Simulation summary

Compound  Symmetry  Case  Functional  Result
CuZrNS  R$\bar{3}$m  -  r²SCAN + SOC  r²SCAN energy gap with spin-orbit interaction 0.76 eV
MnTiO4  Pmn21  -  r2SCAN meta-GGA  ρ 4.71 g cm⁻³; atomisation energy per atom 5.87 eV/atom
KNbS2  P63/mmc  electrons  HSE06 + SOC  highest power factor normalised by the relaxation time at 600 K 69 ×10¹⁰ W/(m K² s); highest power factor normalised by the relaxation time at 900 K 94 ×10¹⁰ W/(m K² s)
Ti$_2$RhPdGa$_2$  P$\bar{6}$m2  -  r2SCAN meta-GGA  absorption cross section per unit volume of a small sphere in water from 400 to 700 nm 14 μm²/μm³; absorption cross section per unit volume of a small sphere in water from 700 to 1350 nm 4.9 μm²/μm³